DFT results

## chalcopyrite AgInTe₂
DFT (LDA) results
unit cell volume: 510.1 Å³
number of formula units Z: 4
volume per atom: 31.88 Å³